## CsLa2AgS4 in Cmcm
DFT-HSE06 results
calculated energy gap: 2.36 eV

## tetragonal BaCa3Pt in I4mm, No. 107
r2SCAN+rVV10 results
Ba 5d partial density of states at the Fermi level per eV per Ba atom: 0.73
Ca 3d partial density of states at the Fermi level per eV per Ca atom: 0.25
Pt 5d partial density of states at the Fermi level per eV per Pt atom: 0.034

## monoclinic La2Ir2In3 in C2/m, No. 12
DFT-r2SCAN results
intraband plasma frequency: 3.69 eV
rms Fermi velocity ⟨v_F²⟩^(1/2): 4.74 ×10⁵ m/s
ρ0λ product: 18.4 ×10⁻¹⁶ Ω m²
smallest principal plasma frequency: 2.78 eV
maximum plasma energy ħω_p: 4.31 eV
best-axis ρλ: 13.6 ×10⁻¹⁶ Ω m²

## orthorhombic Ca2Pd6BAs in Pmmn, No. 59
DFT-r2SCAN results
CIELAB lightness L*: 74
CIELAB a* (+ red, − green): 3
colour coordinate b*: 3
C*ab: 4

## orthorhombic Ba3Ag9Zn2 in Immm, No. 71
DFT-r2SCAN results
first-neighbor distance r(Ag–Zn): 2.69 Å
closest Ag–Ag contact distance: 2.77 Å
first-neighbor distance r(Ba–Ag): 3.36 Å

## rhombohedral LiCo(CO3)2 in R-3, No. 148
r2SCAN+U results
first-neighbor distance r(C–O): 1.28 Å
first-neighbor distance r(Co–O): 1.92 Å
first-neighbor distance r(Li–O): 2.13 Å

## monoclinic Ag2MgZr2F14 in C2/m, No. 12
DFT-HSE06 results
maximum absolute site-projected moment within Ag spheres: 0.61 μB

## orthorhombic MnGaAlO4 in Cmcm, No. 63
DFT-PBEsol results
remark: not the ground state
maximum atom-resolved spin moment: 4.294 μB

## tetragonal PrAsO4 in I4_1/a, No. 88
DFT-r2SCAN results
average on-site IFC (Pr): 209 N/m
average on-site IFC (As): 757 N/m
average on-site IFC (O): 254 N/m

## tetragonal SrS3 in P-42_1m, No. 113
DFT-r2SCAN results
single-crystal elastic constant C11: 75.0 GPa
single-crystal elastic constant C12: 44.3 GPa
single-crystal elastic constant C13: 18.8 GPa
single-crystal elastic constant C33: 74.1 GPa
single-crystal elastic constant C44: 22.4 GPa
single-crystal elastic constant C66: 44.3 GPa

## rhombohedral Ca3MgPd8 in R3m, No. 160
DFT-r2SCAN results
electric field gradient (EFG) Vzz at magnesium nuclei: -0.13 ×10²¹ V/m²
EFG asymmetry parameter η at the Mg site: 0.00
absolute value of eQV_zz/h at the magnesium nucleus: 0.616 MHz
highest Mg NQR frequency: 0.185 MHz

## triclinic Ba9Ca3La4Fe8O30 in P1, No. 1
r2SCAN+U results
hole effective mass at 3° from the normal to the bc plane: 3.2 mₑ
hole effective mass at 3° from the c axis: 13 mₑ
hole effective mass perpendicular to the ac plane: 20 mₑ

## orthorhombic La3GaO6 in Cmc2_1, No. 36
r2SCAN shifted to the HSE06 gap results
energy at which direct absorption first reaches 1 per micrometre: 5.72 eV
calculated onset–gap separation (E_onset − E_gap): 0.24 eV
energy at which direct absorption first reaches 10 per micrometre: 6.30 eV
direct absorption coefficient at 589 nm: 0.00 per μm
theoretical maximum power conversion efficiency of a 0.5 μm thick solar cell from direct absorption: 0.0 %

## MgCo4P2 in P42/mnm
DFT-r2SCAN results
average cobalt spin moment with its induced spin polarisation included: 0.69 μB

## pyrochlore Sc2Si2O7 in Fd-3m, Si 2p core level, reference: silicon, in space group 227
DFT-r2SCAN results
binding energy relative to the valence band maximum: 100.01 eV
XPS chemical shift: 1.22 eV
initial-state component of the XPS chemical shift: -0.50 eV
screening contribution to the core-level shift: 1.72 eV

## rhombohedral Zn2SeTe in R3m, No. 160, biaxial ε∥ = +3%, (0001) plane
SevenNet-0 (machine-learned potential) results
strain energy per atom: 12.07 meV/atom
mean biaxial stress (tension positive): 2.368 GPa